DFT results

DFT-r2SCAN gives the 4H-SiC(0001)/TiC interface an interfacial energy per unit area (γ_int) of 1.15 J m-2.

r²SCAN + SOC gives mobile electrons in Bi12SnO20 (I23) a thermopower S with 1e+18 carriers/cm³ at 300 K of -541 uV/K, a thermopower S with 1e+19 carriers/cm³ at 300 K of -344 uV/K, a thermopower S with 1e+20 carriers/cm³ at 300 K of -161 uV/K and a thermopower S with 1e+21 carriers/cm³ at 300 K of -44 uV/K.

r²SCAN+rVV10 gives RbPbPS4 (P2_12_12_1) an average Bader charge of Rb of 0.85 e, an average Bader charge of Pb of 1.15 e, an average Bader charge of P of 1.61 e and an average Bader charge of S of -0.90 e.

r²SCAN with HSE06 band edges gives the point defect Vac_{Mg} in SrMg2S3 (P-3m1) (in the growth that favours it most) (remark: further charges may be stable) a formation energy with the Fermi level at midgap of 0.52 eV.

HSE06 + SOC gives mobile electrons in Al5O6(BO3) (Cmc2_1) a thermopower S with 1e+18 carriers/cm³ at 300 K of -401 uV/K, a thermopower S with 1e+19 carriers/cm³ at 300 K of -211 uV/K and a thermopower S with 1e+20 carriers/cm³ at 300 K of -68 uV/K.

r²SCAN+rVV10 predicts that Sr2MgAsP (Cmc2_1) has an average Bader volume of Sr of 20.8 Å3, an average Bader volume of Mg of 7.1 Å3, an average Bader volume of As of 43.4 Å3 and an average Bader volume of P of 46.0 Å3.

HSE06 + SOC predicts that holes in SrBAsO5 (P3121) has a thermopower S with 1e+18 carriers/cm³ at 600 K of 727 uV/K, a thermopower S with 1e+19 carriers/cm³ at 600 K of 528 uV/K, a thermopower S with 1e+20 carriers/cm³ at 600 K of 329 uV/K and a thermopower S with 1e+21 carriers/cm³ at 600 K of 120 uV/K.

DFT-r2SCAN predicts that Mg6In5Bi (Cmmm) has an interband ε2 at 3 eV of 8.7 and an interband ε2 at 5 eV of 1.6.

DFT-HSE06 gives the point defect Mg_{Na} in Na2Ta4O11 (R-3c) (remark: further charges may be stable) a (+1/0) defect level above the top of the valence band of 5.01 eV and a (+1/0) defect level below the bottom of the conduction band of 0.00 eV.

r²SCAN+U gives Na2U2O5F2 (I4/mmm) a magnitude of ms(U) with SOC of 0.83 μ_B.

r²SCAN+rVV10 gives CsNdS2 (P63/mmc) a formation energy per atom of -2.14 eV per atom.

DFT-PBEsol predicts that the (001) face of Y2Hf2N3 (C2/m) (16.4 Å film) has a N(E) within ~0.2 eV of EF of 0.461 states/eV per atom.